First-principles data

## Ni3Pt2 (P2_1/m)
r²SCAN results
states at the Fermi level: 0.76 per eV per atom

## Y2FeCoGe4 (C2), +2.25% biaxial strain in the (001) plane, other dimensions held
GGA-PBEsol results
density of states within about 0.4 eV of the Fermi level: 0.758 states/eV per atom
energy relative to the unstrained cell: 14.03 meV/atom
mean in-plane stress, positive in tension: 5.448 GPa

## SrCaSF2 (P4/mmm), 2/2 SL
r²SCAN results
hole mass (harmonic mean over directions): 0.953 m_e

## La3Ag2 (I4/mmm)
r²SCAN results
log moment slope with log volume: 1.56
hydrostatic bulk modulus: 40.5 GPa

## TlBaScCl6 (P-31c)
r2SCAN+rVV10 results
electrons per atom (filled shells, Cl 3p): 5.6
band centre from the valence band top (filled shells, Cl 3p): -1.94 eV

## ScZr2NbC4 (Imma)
r²SCAN results
density of states within about 0.4 eV of the Fermi level: 0.167 states/eV per atom
energy relative to the P2/m order: 18.59 meV/atom

## Rh3Sn (I4/mmm)
WC results
remark: doubtful: it includes the strain energy of another functional's geometry
formation energy: -0.23 eV/atom

## NaRhZrO4 (Imma), Zr on Rh's site
r2SCAN with HSE06 band edges results
zero phonon line (hole capture at charge 0): 1.95 eV
classical barrier to nonradiative capture (hole capture at charge 0): 0.07 eV

## cubic perovskite SrSiO3
HSE results
median energy of the optical transitions: 13.70 eV

## La3Al4O7 (C2/m)
r²SCAN results
formation energy: -2.89 eV/atom

## SnSe2 (I-42d), 119Sn Mössbauer spectrum
r2SCAN+rVV10 results
isomer shift against CaSnO3 or SnO2 (Sn): 1.57 mm/s
quadrupole splitting (Sn): -0.12 mm/s
field gradient Vzz (Sn): 1.40 ×10²¹ V/m²
field gradient's asymmetry (Sn): 0.00

## KCuFe(PO4)2 (P2_1/c)
r2SCAN+U results
hole mass (along c): 11 m_e
hole mass (along b): 13 m_e

## Mn6(PO4)4·H2O (Cc)
r2SCAN+U results
distance to the next valence band of its spin: 0.01 eV

## C12H8O4 (P-1)
r2SCAN+rVV10 results
elastic constant (C45): -23.2 GPa
elastic constant (C46): 12.0 GPa
elastic constant (C56): -4.8 GPa

## gamma′-Ni3Al, (110)-plane biaxial strain: +3.6%, cell clamped out of plane
r²SCAN results
lowest optical phonon at the zone centre (negative if imaginary): 186.9 cm⁻¹

## Cd2Hg2SeTe3 (Pmm2), Bi substituting for Te (site 1 of 2), 1-in-12 replacement
vdW-DF3-opt2 results
calculated gap between filled and empty levels: 0.000 eV

## MgHfIrGa (F-43m)
PBEsol+D3(BJ)-ATM results
bulk modulus: 167 GPa

## BaSr6Ir (C2/c)
r²SCAN results
states at Fermi level with spin-orbit coupling: 0.70 per eV per atom

## I4/m Ti5Se4(100) on Pm-3m ScF3(110)
r2SCAN+rVV10 with HSE06 band edges results
remark: this method failed a lab check: a barrier's change between two metals on one substrate
electron barrier: 1.01 eV
hole barrier: 7.78 eV

## C6H8O4Zn (P2/c)
r2SCAN+rVV10 results
elastic constant (C46): -8.3 GPa

## YIrZn (Cmcm)
r²SCAN results
resistivity times mean free path along worst axis: 26.8 ×10⁻¹⁶ Ω m²

## Ti2RuAl3 (P6_3/mmc)
r²SCAN results
magnon bandwidth: 203 meV

## Cd2EuSb2 (P-3m1)
GGA-PBEsol results
formation energy: -0.49 eV/atom

## Y2RhIrGe2 (Pmc2_1)
r²SCAN results
interband ε2 (3 eV): 14
interband ε2 (5 eV): 8.4

## BaHgSe2 (Pmc2_1), electron self-trapping
r2SCAN+rVV10 results
remark: no self-trapped carrier was found
trapping energy: 0.00 eV

## Ca2ScTaO6 (P2_1/m)
r²SCAN results
calculated band gap: 3.89 eV

## CsRbAg2HfTe4 (P2)
r2SCAN+rVV10 results
mean Bader basin volume (Cs): 38.2 Å³
mean Bader basin volume (Rb): 30.6 Å³
mean Bader basin volume (Ag): 24.5 Å³
mean Bader basin volume (Hf): 16.7 Å³
mean Bader basin volume (Te): 45.6 Å³

## In3GaSe4 (Cm)
r2SCAN+D3(BJ) results
volume: 28.4 Å³/atom

## YScIn2N4 (I4/mmm), pressurized to 4 GPa
HSE results
lowest optical phonon at the zone centre (negative if imaginary): 131.2 cm⁻¹

## Cd3Hg2S5 (Imm2), +1.5% biaxial strain in the (001) plane
CHGNet 0.3.0+D3(BJ) (machine-learned potential) results
energy relative to the unstrained cell: 1.236 meV/atom
mean in-plane stress, positive in tension: 0.501 GPa

## C10H18MgN12O6 (P-1)
r2SCAN+rVV10 results
energy above hull: 205 meV/atom
cohesive energy: 4.56 eV/atom
density: 1.70 g/cm³

## PdPt2TeS4Se (P1)
optB88-vdW results
remark: doubtful: it includes the strain energy of another functional's geometry
energy of mixing from Pt3TeS4Se and Pd3TeS4Se in the R3 structure: 3.631 meV/atom